Simulation summary

- β-tridymite SiO2: hybrid DFT (HSE06) unit-cell volume 202.4 Å³, number of formula units Z 4
- Pd2Pb2Ge (Cmc21): r²SCAN+rVV10 unit-cell volume (Z = 4) 423.4 Å³, volume per atom 21.17 Å³
- Y2ScNi3Si3 (P-6m2): DFT (r2SCAN) unit-cell volume 151.5 Å³, number of atoms in the cell 9, volume per atom 16.83 Å³
- RuRh3Be16Al4 (P-43m): DFT (r2SCAN) unit-cell volume (Z = 1) 226.8 Å³, volume per atom 9.450 Å³
- Heusler PrAu2In: DFT (r2SCAN) unit-cell volume 362.4 Å³, number of atoms in the cell 16
- TiRh3Al2 (Cmmm): r²SCAN-L unit-cell volume 334.3 Å³, number of formula units Z 4
- Zn2SnSe4 (I-4): DFT (r2SCAN) unit-cell volume (Z = 2) 359.2 Å³
- TlSe-type InGaSe2: DFT (PBE) unit-cell volume (16 atoms) 429.1 Å³
- Fe4Sb4SeS3 (P1): hybrid DFT (HSE06) unit-cell volume 197.7 Å³, number of formula units Z 1
- ZrTiP2O (C2/m): r²SCAN+D3(BJ) unit-cell volume (Z = 4) 340.5 Å³, volume per atom 17.03 Å³
- Ag2TaNbO6 (R3): DFT (PBE) unit-cell volume (hexagonal axes) 375.6 Å³, number of formula units Z 3
- PdCuAl2 (P-3m1): DFT (PBE) unit-cell volume 65.41 Å³, number of formula units Z 1
- Zr3TiAu4 (P4mm): DFT (r2SCAN) unit-cell volume 153.5 Å³, number of atoms in the cell 8
- BaCaTi2O6 (R3): DFT (PBEsol) unit-cell volume (hexagonal axes) 386.5 Å³, number of atoms in the cell 30
- KO2I (C2/c): MACE-MPA-0 (machine-learned potential) unit-cell volume (16 atoms) 361.7 Å³, volume per atom 22.61 Å³
- 1T-PtSe2 (P-3m1): r²SCAN+rVV10 unit-cell volume (Z = 1) 63.48 Å³, volume per atom 21.16 Å³
- Mg2ZnN2 (P42/nmc): hybrid DFT (HSE06) unit-cell volume 122.2 Å³, number of atoms in the cell 10
- Li4MgN2 (R-3m): DFT (r2SCAN) unit-cell volume (hexagonal axes, 42 atoms) 389.8 Å³, volume per atom 9.280 Å³
- BeS (P42/mnm): DFT (r2SCAN) unit-cell volume 120.8 Å³, number of formula units Z 4
- Co3Ag (Pmmn): EAM (force field) unit-cell volume (Z = 2) 102.3 Å³
- PdAu2In6 (Immm): DFT (r2SCAN) unit-cell volume 414.5 Å³, number of atoms in the cell 18
- α-BeSO4: SevenNet-l3i5 (machine-learned potential) unit-cell volume (12 atoms) 149.3 Å³
- Sc4ZrO (C2/m): DFT (r2SCAN) unit-cell volume (Z = 2) 238.0 Å³
- NbCoGe (F-43m): DFT (r2SCAN) unit-cell volume 182.3 Å³, number of formula units Z 4
- LiRh2Al (Fm-3m): PET-OMat-S (machine-learned potential) unit-cell volume 207.4 Å³, number of atoms in the cell 16
- Ba4P2O (I4mm): r²SCAN+rVV10 unit-cell volume (Z = 2) 438.1 Å³
- Ge2Si5 (R3m): GFN1-xTB (tight binding) unit-cell volume (hexagonal axes, 42 atoms) 948.2 Å³
- Ga4Al3NP6 (R3m): HISS unit-cell volume (hexagonal axes, Z = 3) 784.1 Å³
- Sn2SSe (Pmn21): r²SCAN+rVV10 unit-cell volume 207.9 Å³, number of atoms in the cell 8, volume per atom 25.99 Å³
- AgAl (Cmme): DFT (r2SCAN) unit-cell volume 262.5 Å³, number of atoms in the cell 16
- RbCeGa8 (I41/amd): DFT (r2SCAN) unit-cell volume 841.2 Å³, number of formula units Z 4, volume per atom 21.03 Å³
- MgZn2CdS2Se2 (Pm): SCAN+rVV10 unit-cell volume 183.5 Å³, number of formula units Z 1